Calculated properties

crystal & symmetry & case & method & remark & result \\
\hline
orthorhombic YAuGa$_4$ & Cmcm & - & r2SCAN meta-GGA & - & interband imaginary permittivity ε″ at 0.5 eV 93; interband imaginary permittivity ε″ at 0.75 eV 70; interband imaginary permittivity ε″ at 1 eV 61; interband imaginary permittivity ε″ at 1.25 eV 44; interband imaginary permittivity ε″ at 1.5 eV 37; interband imaginary permittivity ε″ at 2 eV 29 \\
defect chalcopyrite ZnGa$_2$Te$_4$ & I$\bar{4}$ & V$_{\mathrm{Zn}}$, Δμ at the growth limit of lowest defect ΔH$_f$ & r2SCAN+rVV10 with HSE06 band edges & - & formation energy with the Fermi level at midgap 0.43 eV \\
cubic Ti$_4$Ni$_2$O & Fd$\bar{3}$m & - & r2SCAN+rVV10 & - & ΔH$_f$ -1.2 eV per atom \\
MgCdS2 & C2/m & - & r2SCAN meta-GGA & - & electron effective mass along b 0.26 m_e; electron effective mass along [001] 0.33 m_e; m$_e$* (⊥ bc) 0.63 m_e \\
AgAl & P-6m2 & - & r2SCAN meta-GGA & - & absorptive part ε$_2$ of the interband dielectric function averaged from 800 to 2500 nm 40 \\
tetragonal CaMg$_4$Au$_2$ & P4$_2$/mnm & (1 0 0) face & r2SCAN meta-GGA & - & work function φ 3.2 eV \\
PoS & P1 & - & r2SCAN shifted to the HSE06 gap + SOC & - & refractive index n (λ → ∞) 4.17; electronic dielectric constant 17.4; n(589 nm) 4.24; birefringence Δn at long wavelengths 1.041; birefringence (λ = 589 nm) 1.267; direct absorption onset at α = 1 μm⁻¹ 1.12 eV \\
tetragonal CaCuN & P4$_2$/mmc & at a temperature of 600 K & r2SCAN meta-GGA & - & median group velocity of heat-carrying phonons along the direction of highest thermal conductivity 2.7 km/s; median phonon scattering time for heat-carrying modes in the direction of best heat conduction 1.9 ps \\
Y2MnC2 & Pnma & - & r2SCAN meta-GGA & metallic, and in good metals electrons carry most of the heat & ratio of bulk to shear moduli (K/G) 1.58; longitudinal wave speed c$_L$ 6.16 km/s; shear wave velocity 3.61 km/s; average acoustic velocity 4.00 km/s; Debye temperature T$_D$ 476 K; κ$_{ph}$,min 1.2 W m⁻¹ K⁻¹ \\
AgGaS2 & Pna21 & - & r2SCAN meta-GGA & - & P$_{sp}$ 60.0 μC/cm²; barrier height for polarisation switching, upper bound 185 meV atom⁻¹; upper bound to the double-well depth of the polar distortion 185 meV atom⁻¹; ideal polarisation reversal field (upper limit) 44.9 MV/cm; excess energy of the non-polar reference phase over the polar crystal 185 meV atom⁻¹ \\
cebaite Ba$_3$Ce$_2$(CO$_3$)$_5$F$_2$ & - & - & r2SCAN+U & - & second-order elastic constant C$_{44}$ 36.0 GPa; second-order elastic constant C$_{55}$ 26.2 GPa; second-order elastic constant C$_{66}$ 32.3 GPa; second-order elastic constant C$_{15}$ 1.1 GPa; second-order elastic constant C$_{25}$ 9.5 GPa; second-order elastic constant C$_{35}$ 2.0 GPa \\
tetragonal BiGaCrO$_6$ & P4$_2$nm & - & r2SCAN + SOC & - & orbital magnetic moment of chromium with spins along c -0.023 μB; orbital magnetic moment of chromium with spins along the a axis -0.035 μB \\
Ra2LaIrO6 & Fm-3m & - & r2SCAN meta-GGA & - & 400–700 nm absorption cross section per volume of a sphere in water in the small-particle limit 8.2 μm²/μm³; 700–1350 nm absorption cross section per volume of a sphere in water in the small-particle limit 0.56 μm²/μm³ \\
cubic TiSiO$_4$ & F$\bar{4}$3m & N$_{\mathrm{O}}$ & r2SCAN with HSE06 band edges & - & number of unpaired electrons in the +1 charge state 2; number of unpaired electrons in the 0 charge state 1; number of unpaired electrons in the -1 charge state 0.00 \\
Y6Pt2Te3S & C2/m & - & r2SCAN+rVV10 & metallic, and in good metals electrons carry most of the heat & ratio of bulk to shear moduli (K/G) 2.11; longitudinal wave speed c$_L$ 4.08 km/s; shear wave velocity 2.20 km/s; average acoustic velocity 2.45 km/s; Debye temperature T$_D$ 245 K; κ$_{ph}$,min 0.53 W m⁻¹ K⁻¹ \\
rhombohedral KLiNb$_2$O$_6$ & R3 & - & r2SCAN meta-GGA & - & density 4.339 g cm⁻³; average nearest-neighbor distance 1.976 Å; unit-cell parameter a 5.565 Å; length of lattice vector c 14.04 Å; mean nearest-neighbour (NN) distance of lithium for a coordination number of 6 2.363 Å; mean nearest-neighbour (NN) distance of potassium for a coordination number of 6 2.697 Å \\
orthorhombic In$_2$GaAsBi$_2$ & Imm2 & - & PET-MAD-S 1.6 (machine-learned potential) & - & G$_{VRH}$ 21.43 GPa; polycrystalline Young's modulus (Hill) 54.79 GPa; ν (Hill average) 0.279; polycrystalline longitudinal elastic wave velocity v$_l$ 3.223 km/s; v$_t$ (polycrystal) 1.786 km/s; elastic Debye temperature θ$_D$ 185.3 K \\
orthorhombic BaCa$_2$MgTe$_4$ & Cmcm & - & r2SCAN+rVV10 & - & mean net atomic charge of Ba from Bader analysis 1.44 e; mean net atomic charge of Ca from Bader analysis 1.48 e; mean net atomic charge of Mg from Bader analysis 1.61 e; mean net atomic charge of Te from Bader analysis -1.50 e \\
monoclinic Zr$_2$AuZn$_2$ & C2/m & - & r2SCAN meta-GGA & - & mean net atomic charge of Zr from Bader analysis 1.34 e; mean net atomic charge of Au from Bader analysis -1.51 e; mean net atomic charge of Zn from Bader analysis -0.59 e \\
alpha-Y$_2$TiO$_5$ & - & electrons & HSE06 + SOC & - & Seebeck coefficient α for a doping density of 1e+18/cm³ at 900 K -749 μV/K; Seebeck coefficient α for a doping density of 1e+19/cm³ at 900 K -550 μV/K; Seebeck coefficient α for a doping density of 1e+20/cm³ at 900 K -352 μV/K; Seebeck coefficient α for a doping density of 1e+21/cm³ at 900 K -158 μV/K \\
cubic Eu$_2$FeH$_6$ & Fm$\bar{3}$m & - & MACE-MPA-0 (machine-learned potential) & - & volume 11 Å3/atom \\
Cs2PtH4F10 & P21/c & - & r2SCAN meta-GGA & - & energy above the convex hull 0.0 meV atom⁻¹; crystal binding energy relative to isolated atoms 3.55 eV per atom; density 4.26 g cm⁻³; formation energy per atom including spin-orbit coupling -2.073 eV per atom \\
tetragonal La$_2$NiAu$_3$Al$_4$ & P$\bar{4}$m2 & - & r2SCAN meta-GGA & - & interband imaginary permittivity ε″ at 3 eV 8.0; interband imaginary permittivity ε″ at 5 eV 7.6 \\
tetragonal CaAg$_2$Ge & P4/nmm & - & r2SCAN meta-GGA & - & number of electrons in occupied 4d states per Ag atom 9.8; silver 4d band centre (filled states only, Fermi level at zero) -4.49 eV; number of electrons in occupied 4s states per Ge atom 1.7; germanium 4s band centre (filled states only, Fermi level at zero) -7.91 eV; number of electrons in occupied 4p states per Ge atom 3.9; germanium 4p band centre (filled states only, Fermi level at zero) -1.62 eV \\